Calculated properties

We ran r2SCAN meta-GGA on TaNb2N3 (Amm2) and found that its unit-cell volume (Z = 2) is 130.0 Å³ and its volume per atom is 10.83 Å³. When PdNi2In (#119) is calculated with SevenNet-l3i5 (machine-learned potential), the unit-cell volume is 115.7 Å³ and the number of formula units Z is 2. When TlFeScCl6 (#5) is calculated with r2SCAN+U+rVV10, the volume of the unit cell (18 atoms) is 499.5 Å³ and the volume per atom is 27.75 Å³. When Hf2Cr3Fe (#166) is calculated with DFT (PBE), the volume of the conventional unit cell (hexagonal axes, Z = 3) is 262.3 Å³. We ran r2SCAN meta-GGA on SrCaNI (#186) and found that its volume of the unit cell (Z = 2) is 198.6 Å³ and its volume per atom is 24.83 Å³. When Ca2La4Pd5Pt (I4/mmm) is calculated with PET-OMat-S (machine-learned potential), the unit cell volume is 580.1 Å³ and the number of atoms in the cell is 24. We ran r2SCAN meta-GGA on Ca2Au3Al4Ge2 (#65) and found that its volume of the unit cell (Z = 2) is 442.9 Å³. When half-Heusler TaIrGe is calculated with r2SCAN meta-GGA, the cell volume V (Z = 4) is 214.2 Å³. When SrNiF6 (#166) is calculated with r2SCAN+U, the cell volume (hexagonal axes) is 289.7 Å³ and the number of atoms in the cell is 24. When MoAsBr (#187) is calculated with rVV10, the volume of the conventional unit cell (Z = 2) is 125.8 Å³. When calcium pyrovanadate (#12) is calculated with r2SCAN meta-GGA, the unit cell volume (Z = 2) is 323.6 Å³. When Hg2PdSb2F18 (P-3) is calculated with r2SCAN+rVV10, the volume of the conventional unit cell (Z = 1) is 315.8 Å³. We ran PET-OMat-S (machine-learned potential) on Co5Ni2Cu (P3m1) and found that its unit cell volume (Z = 1) is 87.38 Å³ and its volume per atom is 10.92 Å³. We ran HSE12s on rhombohedral nickel(III) fluoride (#167) and found that its unit cell volume (hexagonal axes) is 276.2 Å³ and its number of atoms in the cell is 24. We ran r2SCAN meta-GGA on AcPtAl3 (#107) and found that its unit cell volume is 213.8 Å³ and its number of formula units Z is 2. When Pt4CuAl (#10) is calculated with r2SCAN meta-GGA, the volume of the conventional unit cell (6 atoms) is 86.70 Å³. We ran PET-MAD-S 1.6 (machine-learned potential) on Pb2Nb2O7 pyrochlore and found that its volume of the conventional unit cell (88 atoms) is 1234 Å³ and its volume per atom is 14.02 Å³. When KMg4Bi3 (#123) is calculated with r2SCAN+rVV10, the cell volume V (8 atoms) is 251.7 Å³. When C10H12O8 (#2) is calculated with HSE06+D3(BJ) (remark: doubtful: the cell isn't fully relaxed), the conventional cell volume is 293.4 Å³ and the number of formula units Z is 1. We ran r2SCAN+D3(BJ) on tellurium disulfide (#164) and found that its cell volume V (3 atoms) is 73.11 Å³. When FePt6Cu (#123) is calculated with DFT (PBEsol), the cell volume V is 113.7 Å³ and the number of formula units Z is 1. When HgFeMoO4 (#119) is calculated with r2SCAN+U, the unit cell volume is 319.1 Å³ and the number of formula units Z is 2. When WReS2Se2 (#187) is calculated with PBE+D3(BJ), the volume of the conventional unit cell is 112.5 Å³ and the number of formula units Z is 1. We ran DFT (PBEsol) on KAgF2 (#166) and found that its unit-cell volume (hexagonal axes) is 253.5 Å³ and its number of atoms in the cell is 12.